Simulation summary

LiScAlBiO<sub>6</sub> (R3) by PET-OMat-S (machine-learned potential) -> cell volume V (hexagonal axes) 340.8 Å³, number of atoms in the cell 30, volume per atom 11.36 Å³
K<sub>2</sub>PbSe<sub>2</sub>O<sub>8</sub> (R-3m) by DFT (LDA) -> unit-cell volume (hexagonal axes) 560.4 Å³, number of formula units Z 3
YNi2Ge2 (I4/mmm) by DFT-r2SCAN -> conventional cell volume (Z = 2) 159.0 Å³, volume per atom 15.90 Å³
Ba<sub>2</sub>MnMoO<sub>6</sub> (barium manganese molybdenum oxide) (I4/mmm) by DFT-PBE (remark: not the ground state) -> cell volume (Z = 2) 276.2 Å³
NbAs (Cc) by DFT-PBE -> conventional cell volume (Z = 4) 141.7 Å³
Sr<sub>2</sub>IrCuC (strontium iridium copper carbide) (P4/mmm) by DFT-PBEsol -> cell volume (5 atoms) 110.7 Å³, volume per atom 22.13 Å³
Ge<sub>2</sub>WN<sub>4</sub> (P6<sub>3</sub>/mmc) by r2SCAN+rVV10 -> cell volume (Z = 2) 156.9 Å³
FePtAl<sub>2</sub> intermetallic (P4/mmm) by DFT-r2SCAN -> volume of the unit cell 54.12 Å³, number of formula units Z 1
Zr<sub>2</sub>PTe (R3m) by DFT-r2SCAN -> volume of the conventional unit cell (hexagonal axes) 258.6 Å³, number of atoms in the cell 12, volume per atom 21.55 Å³
RbMnP (P4/nmm) by DFT-HSE06 -> unit cell volume 154.2 Å³, number of formula units Z 2
Ca<sub>4</sub>Sn<sub>2</sub>SeO<sub>7</sub> (Pm) by MACE-MPA-0 (machine-learned potential) -> unit-cell volume (14 atoms) 211.9 Å³
MoWAl<sub>10</sub> intermetallic (P312) by PET-OMat-S (machine-learned potential) -> unit cell volume 184.6 Å³, number of formula units Z 1
α-krypton difluoride by rVV10 -> cell volume V 109.6 Å³, number of formula units Z 2
CuAgI<sub>2</sub> (copper silver iodide) (P-4m2) by DFT-PBE -> unit cell volume (4 atoms) 129.3 Å³
NiAgSn2 (P-3m1) by r2SCAN+rVV10 -> unit cell volume (4 atoms) 78.00 Å³
HfSiO4 (Cmmm) by TM -> cell volume (Z = 2) 121.8 Å³
RbKCdSi (rubidium potassium cadmium silicide) (Amm2) by SCAN -> volume of the conventional unit cell 552.8 Å³, number of formula units Z 4
Y<sub>2</sub>CICl (P321) by r2SCAN+rVV10 -> volume of the unit cell 1743 Å³, number of atoms in the cell 70, volume per atom 24.90 Å³
Pd<sub>5</sub>CdP (palladium cadmium phosphide) (P4/mmm) by DFT-HSE06 -> unit cell volume (Z = 1) 108.2 Å³
BiS2 (C2/m) by vdW-DF3-opt2 -> cell volume 570.5 Å³, number of atoms in the cell 24
Zn<sub>5</sub>Co<sub>19</sub>O<sub>32</sub> (zinc cobalt oxide) (R3m) by r2SCAN+U -> conventional cell volume (hexagonal axes) 1579 Å³, number of formula units Z 3
YRh2B2C (I4/mmm) by MS2 -> conventional cell volume (12 atoms) 146.2 Å³
ScInN<sub>2</sub> (scandium indium nitride) (P4/mmm) by PET-MAD-S 1.6 (machine-learned potential) -> conventional cell volume (4 atoms) 47.93 Å³, volume per atom 11.98 Å³
TiB<sub>2</sub> (titanium diboride) (I4<sub>1</sub>/amd) by DFT-r2SCAN -> unit cell volume 101.4 Å³, number of atoms in the cell 12
Ga<sub>5</sub>P<sub>2</sub>As<sub>3</sub> (R3m) by DFT-PBEsol -> volume of the unit cell (hexagonal axes, 30 atoms) 648.2 Å³
Mg2LuB6 (Cmmm) by DFT-PBE -> volume of the unit cell 183.6 Å³, number of formula units Z 2, volume per atom 10.20 Å³
LiRhNiIn intermetallic (F-43m) by MACE-MPA-0 (machine-learned potential) -> unit cell volume 234.5 Å³, number of atoms in the cell 16, volume per atom 14.66 Å³
Co3PtSe8 (C2/m) by r2SCAN+rVV10 -> cell volume 441.4 Å³, number of formula units Z 2
Cd3SnSe4 (Pm-3m) by PET-OMAD-S (machine-learned potential) -> cell volume (8 atoms) 185.4 Å³
Ag<sub>2</sub>AuSbS<sub>4</sub> (I-42m) by DFT-HSE06 -> unit cell volume (16 atoms) 387.7 Å³, volume per atom 24.23 Å³
chalcopyrite magnesium silicon nitride by DFT-r2SCAN -> unit cell volume 168.7 Å³, number of atoms in the cell 16, volume per atom 10.54 Å³
Y5Al4 (P21/c) by DFT-r2SCAN -> volume of the unit cell 477.7 Å³, number of formula units Z 2, volume per atom 26.54 Å³